Calculated properties

Q: What does r2SCAN+rVV10 give for Sn3Bi (Immm)?
A: The electrons per atom (filled shells, Bi 6p) is 3.1 and the band centre from the Fermi level (filled shells, Bi 6p) is -3.06 eV.

Task: estimate the r2SCAN meta-GGA result for BaInGa2Sn (Imm2).
Answer: electrons per atom (filled shells, Ga 4s) 1.2, band centre from the Fermi level (filled shells, Ga 4s) -6.29 eV, electrons per atom (filled shells, Ga 4p) 2.2, band centre from the Fermi level (filled shells, Ga 4p) -3.33 eV, electrons per atom (filled shells, Sn 5s) 1.3 and band centre from the Fermi level (filled shells, Sn 5s) -7.82 eV

Task: estimate the r2SCAN meta-GGA result for ScPd2Cu (Fm-3m).
Answer: electrons per atom (filled shells, Sc 3d) 1.7, band centre from the Fermi level (filled shells, Sc 3d) -3.07 eV, electrons per atom (filled shells, Pd 4d) 9.4, band centre from the Fermi level (filled shells, Pd 4d) -3.58 eV, electrons per atom (filled shells, Cu 3d) 9.8 and band centre from the Fermi level (filled shells, Cu 3d) -2.55 eV

Q: What does r2SCAN meta-GGA give for LuMoO4Cl (P-1)?
A: The electrons per atom (filled shells, O 2p) is 4.7, the band centre from the valence band top (filled shells, O 2p) is -2.85 eV, the electrons per atom (filled shells, Cl 3p) is 5.5 and the band centre from the valence band top (filled shells, Cl 3p) is -1.07 eV.

Q: What does r2SCAN+rVV10 give for CuBe2GaTe4 (I-42m)?
A: The electrons per atom (filled shells, Cu 3d) is 9.8, the band centre from the valence band top (filled shells, Cu 3d) is -2.14 eV, the electrons per atom (filled shells, Ga 4s) is 1.2, the band centre from the valence band top (filled shells, Ga 4s) is -7.36 eV, the electrons per atom (filled shells, Ga 4p) is 1.9 and the electrons per atom (filled shells, Te 5s) is 1.6.

Q: What does r2SCAN meta-GGA give for Zr2Fe3Rh (P63/mmc)?
A: The electrons per atom (filled shells, Zr 4d) is 3.1, the band centre from the Fermi level (filled shells, Zr 4d) is -2.22 eV, the electrons per atom (filled shells, Fe 3d) is 6.7, the band centre from the Fermi level (filled shells, Fe 3d) is -2.61 eV, the electrons per atom (filled shells, Rh 4d) is 8.3 and the band centre from the Fermi level (filled shells, Rh 4d) is -3.23 eV.

Task: estimate the r2SCAN meta-GGA result for Y2Rh4IrB4 (Fmmm).
Answer: electrons per atom (filled shells, B 2p) 2.4 and band centre from the Fermi level (filled shells, B 2p) -4.62 eV

Task: estimate the r2SCAN meta-GGA result for PbOsO3 (Fd-3m).
Answer: electrons per atom (filled shells, Pb 6s) 1.8, band centre from the Fermi level (filled shells, Pb 6s) -7.74 eV, electrons per atom (filled shells, Pb 6p) 1.3, band centre from the Fermi level (filled shells, Pb 6p) -3.70 eV, electrons per atom (filled shells, Os 5d) 5.5 and band centre from the Fermi level (filled shells, Os 5d) -4.38 eV

Task: estimate the r2SCAN+rVV10 result for KNi2Te3 (P-3m1).
Answer: electrons per atom (filled shells, Te 5p) 4.4 and band centre from the valence band top (filled shells, Te 5p) -3.23 eV

Task: estimate the r2SCAN meta-GGA result for NiPd3Sb8 (R-3).
Answer: electrons per atom (filled shells, Sb 5p) 3.3 and band centre from the Fermi level (filled shells, Sb 5p) -3.08 eV

Q: What does r2SCAN meta-GGA give for SrAg8In3 (R3m)?
A: The electrons per atom (filled shells, Ag 4d) is 9.8, the band centre from the Fermi level (filled shells, Ag 4d) is -4.86 eV, the electrons per atom (filled shells, In 5s) is 1.5, the band centre from the Fermi level (filled shells, In 5s) is -4.97 eV, the electrons per atom (filled shells, In 5p) is 2.3 and the band centre from the Fermi level (filled shells, In 5p) is -2.75 eV.

Task: estimate the r2SCAN+rVV10 result for Ba2IrPdN (P4/mmm).
Answer: electrons per atom (filled shells, Ba 5p) 5.9, band centre from the Fermi level (filled shells, Ba 5p) -13.24 eV, electrons per atom (filled shells, Ir 5d) 7.7, band centre from the Fermi level (filled shells, Ir 5d) -2.62 eV, electrons per atom (filled shells, Pd 4d) 9.7 and band centre from the Fermi level (filled shells, Pd 4d) -1.75 eV

Task: estimate the r2SCAN+U result for InGaNpCl6 (P4_2nm).
Answer: electrons per atom (filled shells, Np 6d) 2.1, electrons per atom (filled shells, Np 5f) 3.8, band centre from the valence band top (filled shells, Np 5f) -1.92 eV, electrons per atom (filled shells, Cl 3p) 5.3 and band centre from the valence band top (filled shells, Cl 3p) -2.85 eV

Q: What does r2SCAN meta-GGA give for Sc6Ge2AsS3 (C2/m)?
A: The electrons per atom (filled shells, As 4s) is 1.6, the band centre from the Fermi level (filled shells, As 4s) is -11.41 eV, the electrons per atom (filled shells, As 4p) is 4.1, the band centre from the Fermi level (filled shells, As 4p) is -3.19 eV, the electrons per atom (filled shells, S 3p) is 4.8 and the band centre from the Fermi level (filled shells, S 3p) is -5.00 eV.

Task: estimate the r2SCAN meta-GGA result for Y2Ga3Sn (Pmm2).
Answer: electrons per atom (filled shells, Sn 5s) 1.1, band centre from the Fermi level (filled shells, Sn 5s) -8.66 eV, electrons per atom (filled shells, Sn 5p) 2.8 and band centre from the Fermi level (filled shells, Sn 5p) -3.44 eV

Q: What does r2SCAN meta-GGA give for TaNi6Zn5 (Cmmm)?
A: The electrons per atom (filled shells, Ta 5d) is 4.4, the band centre from the Fermi level (filled shells, Ta 5d) is -3.43 eV, the electrons per atom (filled shells, Ni 3d) is 9.0, the band centre from the Fermi level (filled shells, Ni 3d) is -2.18 eV, the electrons per atom (filled shells, Zn 3d) is 10 and the band centre from the Fermi level (filled shells, Zn 3d) is -7.61 eV.

Q: What does r2SCAN meta-GGA give for Ti2NbCu2Zn5 (P4/mbm)?
A: The electrons per atom (filled shells, Zn 3d) is 9.9 and the band centre from the Fermi level (filled shells, Zn 3d) is -7.55 eV.

Q: What does r2SCAN+rVV10 give for C6H7N3O2 (P21/c)?
A: The electrons per atom (filled shells, N 2p) is 3.3 and the band centre from the valence band top (filled shells, N 2p) is -6.24 eV.

Q: What does r2SCAN meta-GGA give for La5Fe2Ag (I4/mcm)?
A: The electrons per atom (filled shells, La 5d) is 2.4, the band centre from the Fermi level (filled shells, La 5d) is -1.34 eV, the electrons per atom (filled shells, La 4f) is 0.1, the band centre from the Fermi level (filled shells, La 4f) is -0.98 eV, the electrons per atom (filled shells, Fe 3d) is 6.7 and the band centre from the Fermi level (filled shells, Fe 3d) is -2.35 eV.

Task: estimate the r2SCAN meta-GGA result for BaPuO2N (P4/mmm).
Answer: electrons per atom (filled shells, Ba 5p) 5.9, band centre from the valence band top (filled shells, Ba 5p) -12.76 eV, electrons per atom (filled shells, Pu 6d) 1.6, band centre from the valence band top (filled shells, Pu 6d) -3.98 eV, electrons per atom (filled shells, Pu 5f) 5.0 and band centre from the valence band top (filled shells, Pu 5f) -1.55 eV

Q: What does r2SCAN+U give for KMnPO4 (P-1)?
A: The electrons per atom (filled shells, O 2p) is 5.1 and the band centre from the valence band top (filled shells, O 2p) is -3.60 eV.

Q: What does r2SCAN+U give for Nb3VO8 (Cm)?
A: The electrons per atom (filled shells, Nb 4d) is 2.7, the band centre from the Fermi level (filled shells, Nb 4d) is -6.35 eV, the electrons per atom (filled shells, V 3d) is 3.3, the band centre from the Fermi level (filled shells, V 3d) is -1.95 eV, the electrons per atom (filled shells, O 2p) is 4.9 and the band centre from the Fermi level (filled shells, O 2p) is -5.83 eV.

Q: What does r2SCAN meta-GGA give for Sr3RhAmO6 (R-3c)?
A: The electrons per atom (filled shells, O 2p) is 5.1 and the band centre from the valence band top (filled shells, O 2p) is -3.81 eV.

Task: estimate the r2SCAN meta-GGA result for VRhH (P4/mmm).
Answer: electrons per atom (filled shells, V 3d) 3.9, band centre from the Fermi level (filled shells, V 3d) -2.09 eV, electrons per atom (filled shells, Rh 4d) 8.2, band centre from the Fermi level (filled shells, Rh 4d) -3.19 eV, electrons per atom (filled shells, H 1s) 1.1 and band centre from the Fermi level (filled shells, H 1s) -8.20 eV

Q: What does r2SCAN meta-GGA give for V3W4Cr (P4/mmm)?
A: The electrons per atom (filled shells, V 3d) is 3.9, the band centre from the Fermi level (filled shells, V 3d) is -1.69 eV, the electrons per atom (filled shells, W 5d) is 5.0, the band centre from the Fermi level (filled shells, W 5d) is -2.38 eV, the electrons per atom (filled shells, Cr 3d) is 5.2 and the band centre from the Fermi level (filled shells, Cr 3d) is -2.02 eV.

Q: What does r2SCAN+rVV10 give for MnTa2Se5 (Cmcm)?
A: The electrons per atom (filled shells, Mn 3d) is 5.5, the band centre from the Fermi level (filled shells, Mn 3d) is -3.04 eV, the electrons per atom (filled shells, Ta 5d) is 3.9, the electrons per atom (filled shells, Se 4p) is 4.4 and the band centre from the Fermi level (filled shells, Se 4p) is -3.65 eV.

Q: What does r2SCAN meta-GGA give for lithium metaarsenate (LiAsO3) (C2/c)?
A: The electrons per atom (filled shells, As 4s) is 0.5, the band centre from the valence band top (filled shells, As 4s) is -8.36 eV, the electrons per atom (filled shells, As 4p) is 1.2, the band centre from the valence band top (filled shells, As 4p) is -4.52 eV, the electrons per atom (filled shells, O 2p) is 5.0 and the band centre from the valence band top (filled shells, O 2p) is -2.06 eV.

Q: What does r2SCAN+rVV10 give for C6H8Cu2I2N2 (P-1)?
A: The electrons per atom (filled shells, C 2p) is 2.6, the band centre from the valence band top (filled shells, C 2p) is -6.44 eV, the electrons per atom (filled shells, I 5p) is 5.5 and the band centre from the valence band top (filled shells, I 5p) is -3.03 eV.

Q: What does r2SCAN+rVV10 give for Ba3SrAs3 (P2_13)?
A: The electrons per atom (filled shells, Ba 5p) is 6.0, the band centre from the Fermi level (filled shells, Ba 5p) is -12.81 eV, the electrons per atom (filled shells, As 4s) is 1.8, the band centre from the Fermi level (filled shells, As 4s) is -8.83 eV, the electrons per atom (filled shells, As 4p) is 4.8 and the band centre from the Fermi level (filled shells, As 4p) is -0.79 eV.

Task: estimate the r2SCAN meta-GGA result for Tl2CaHgF6 (P-1).
Answer: electrons per atom (filled shells, F 2p) 5.7 and band centre from the valence band top (filled shells, F 2p) -2.31 eV

Task: estimate the r2SCAN meta-GGA result for Ca3Au4Sb2 (C2/m).
Answer: electrons per atom (filled shells, Au 5d) 9.8, band centre from the Fermi level (filled shells, Au 5d) -4.39 eV, electrons per atom (filled shells, Sb 5s) 1.8, band centre from the Fermi level (filled shells, Sb 5s) -9.39 eV, electrons per atom (filled shells, Sb 5p) 4.4 and band centre from the Fermi level (filled shells, Sb 5p) -2.56 eV

Q: What does r2SCAN meta-GGA give for Ru4ZnP2 (Pnma)?
A: The electrons per atom (filled shells, Ru 4d) is 7.4, the band centre from the Fermi level (filled shells, Ru 4d) is -3.17 eV, the electrons per atom (filled shells, Zn 3d) is 10, the band centre from the Fermi level (filled shells, Zn 3d) is -7.70 eV, the electrons per atom (filled shells, P 3p) is 3.3 and the band centre from the Fermi level (filled shells, P 3p) is -6.03 eV.